Calculated properties

formula, symmetry, theory, result
LuCoSi, "P4/nmm, tetragonal", DFT (PBEsol), conventional cell volume (Z = 2) 95.05 Å³
CoPd2Ni4, "R3m, rhombohedral", EAM (force field), "unit cell volume (hexagonal axes, 21 atoms) 258.3 Å³"
Mg3CdPd6Si2, "R3m, rhombohedral", DFT (PBEsol), "unit cell volume (hexagonal axes, 36 atoms) 569.7 Å³"
Sr3Si2As4, "C2/c, monoclinic", r2SCAN meta-GGA, cell volume 976.3 Å³; number of formula units Z 4; volume per atom 27.12 Å³
Zr2Sn2FeCo, P4212, DFT (PBEsol), volume of the unit cell 208.1 Å³; number of formula units Z 2; volume per atom 17.34 Å³
BiGaSeTe2, R3m, PBE+D3(BJ), volume of the unit cell (hexagonal axes) 422.4 Å³; number of formula units Z 3
TiNb6C2N5, "Imm2, orthorhombic", TM, cell volume (28 atoms) 298.5 Å³
MnNi2In3, "P4/mmm, tetragonal", MACE-MPA-0 (machine-learned potential), volume of the unit cell (6 atoms) 98.21 Å³